DFT results

compound, space group, method, result
rhombohedral Ag3 Ga1 Sc4, R-3m, DFT (r2SCAN), average Bader charge of Sc 1.52 e; average Bader charge of Ag -1.50 e; average Bader charge of Ga -1.59 e
LiBa5Nb4O15, R-3m, DFT (r2SCAN), average Bader charge of Li 0.91 e; average Bader charge of Ba 1.59 e; average Bader charge of Nb 2.71 e; average Bader charge of O -1.32 e
tetragonal Cu2 Ge2 Y1, P4/nmm, DFT (r2SCAN), average Bader charge of Y 1.74 e; average Bader charge of Cu -0.33 e; average Bader charge of Ge -0.54 e
C3H7ClFN, P21/c, r2SCAN+rVV10, average Bader charge of C 0.34 e; average Bader charge of H 0.22 e; average Bader charge of N -1.10 e; average Bader charge of Cl -0.76 e; average Bader charge of F -0.68 e
tetragonal In4 Pd15 V1, P4/mmm, DFT (r2SCAN), average Bader charge of V 1.31 e; average Bader charge of Pd -0.31 e; average Bader charge of In 0.84 e
orthorhombic Pd1 Pt1 Y2, Pmc2_1, DFT (r2SCAN), average Bader charge of Y 1.69 e; average Bader charge of Pd -1.49 e; average Bader charge of Pt -1.89 e
Pr(SO4)(OH), P21/c, DFT (r2SCAN), average Bader charge of Pr 2.37 e; average Bader charge of H 0.59 e; average Bader charge of S 4.11 e; average Bader charge of O -1.42 e
hexagonal C2 Ge1 In1 Nb4, P-6m2, DFT (r2SCAN), average Bader charge of Nb 1.30 e; average Bader charge of In -0.55 e; average Bader charge of Ge -0.91 e; average Bader charge of C -1.88 e